Calculated properties

Task: estimate the r²SCAN result for monoclinic yttrium scandium selenide (YSc$_3$Se$_6$) [P2$_1$/m].
Answer: effective mass of electrons 0.83 m_0